First-principles data

tetragonal Rh₄Mn₃Sb (I4/mmm) by r2SCAN -> unit cell volume 234.9 Å³, number of formula units Z 2
hexagonal Ru₃Pd₃GeSi₂ (P6̄) by PBE -> unit cell volume (Z = 1) 130.7 Å³
zinc-blende gallium monophosphide by PBEsol -> unit cell volume (Z = 4) 160.6 Å³
orthorhombic WV (Amm2) by SevenNet-0 (machine-learned potential) -> unit cell volume (Z = 8) 238.6 Å³
Ca2OsSiI (R3m) by r2SCAN -> unit cell volume (hexagonal axes, 15 atoms) 386.6 Å³
rhombohedral ordered In₀.₈Al₀.₂As₀.₂P₀.₈ (R3m) by PET-MAD-S 1.6+D3(BJ) (machine-learned potential) -> unit cell volume (hexagonal axes, 30 atoms) 743.6 Å³, volume per atom 24.79 Å³
Y2Ni4RhAs3 (P-4m2) by r2SCAN -> unit cell volume 156.2 Å³, number of atoms in the cell 10
trigonal Al₂GaInP₄ (P3m1) by PW91 -> unit cell volume 177.8 Å³, number of formula units Z 1, volume per atom 22.23 Å³
tetragonal NiCe₂BaS₅ (I4/mcm) by r2SCAN -> unit cell volume (Z = 4) 833.8 Å³
Cs2Rb2TeSe (Imma) by PBEsol -> unit cell volume 1169 Å³, number of formula units Z 4
Cr3P (I-4) by r2SCAN -> unit cell volume (32 atoms) 413.1 Å³
Mg2HgZnS4 (Pmn21) by r2SCAN -> unit cell volume (16 atoms) 361.9 Å³
tetragonal PtLaMg (P4/nmm) by PBEsol -> unit cell volume (6 atoms) 137.5 Å³
monoclinic Mn₃LaSr₂O₉ (C2/c) by r2SCAN+U -> unit cell volume (Z = 4) 681.6 Å³
monoclinic SiSeS (P2/m) by vdW-DF-C09 -> unit cell volume 117.7 Å³, number of atoms in the cell 6
tetragonal In₅MnLa (P4/mmm) by SevenNet-0 (machine-learned potential) -> unit cell volume 174.8 Å³, number of formula units Z 1
monoclinic copper diphosphide (P2₁/c) by PBEsol -> unit cell volume (Z = 4) 188.9 Å³
CdZn2O3 (P3m1) by PBEsol -> unit cell volume 79.08 Å³, number of formula units Z 1
monoclinic Al₂Mg₄Y₃ (C2/m) by HSE06 -> unit cell volume (Z = 2) 439.7 Å³
tetragonal KFr₂SbH₂F₄ (I4/mmm) by PET-MAD-S 1.6 (machine-learned potential) -> unit cell volume 441.2 Å³, number of atoms in the cell 20, volume per atom 22.06 Å³
monoclinic Mn₃Li₂Te₄ (C2/m) by r2SCAN+rVV10 -> unit cell volume (Z = 2) 476.3 Å³
tetragonal Ga₃AuBa (I4mm) by PBEsol -> unit cell volume (10 atoms) 219.9 Å³, volume per atom 21.99 Å³
tetragonal InW₃ (P4/mmm) by r2SCAN -> unit cell volume 68.41 Å³, number of atoms in the cell 4
rhombohedral elemental potassium (R3̄m) by PET-OMat-S (machine-learned potential) -> unit cell volume (hexagonal axes) 661.5 Å³, number of atoms in the cell 9